* Ag3FS (space group R3), hole transport: HSE06 + SOC peak relaxation-time-normalized power factor at 300 K 18 ×10¹⁰ W/(m K² s), peak relaxation-time-normalized power factor at 600 K 47 ×10¹⁰ W/(m K² s), peak relaxation-time-normalized power factor at 900 K 65 ×10¹⁰ W/(m K² s)
* InO3Rh (space group Pnma), electrons as charge carriers: HSE06 + SOC peak relaxation-time-normalized power factor at 300 K 12 ×10¹⁰ W/(m K² s), peak relaxation-time-normalized power factor at 600 K 29 ×10¹⁰ W/(m K² s), peak relaxation-time-normalized power factor at 900 K 48 ×10¹⁰ W/(m K² s)
* C10H10LiNO3 (space group C2), electrons as charge carriers: r2SCAN + SOC peak relaxation-time-normalized power factor at 300 K 12 ×10¹⁰ W/(m K² s), peak relaxation-time-normalized power factor at 600 K 14 ×10¹⁰ W/(m K² s), peak relaxation-time-normalized power factor at 900 K 14 ×10¹⁰ W/(m K² s)
* As4CaIn2Sr2 (space group C2/m), electrons as charge carriers: r2SCAN + SOC (remark: The undoped crystal's own electrons and holes change the coefficient by 10 μV/K or more up to 10¹⁸ per cm³ at 600 K and up to 10¹⁹ at 900 K, and the second set's often at heavier doping and lower temperature too. Those values hang on the gap, and on giving electrons and holes the same relaxation time. r2SCAN usually makes a gap too narrow. HSE06 gives these bands a gap of 0.73 eV) peak relaxation-time-normalized power factor at 300 K 9.6 ×10¹⁰ W/(m K² s), peak relaxation-time-normalized power factor at 600 K 24 ×10¹⁰ W/(m K² s), peak relaxation-time-normalized power factor at 900 K 37 ×10¹⁰ W/(m K² s)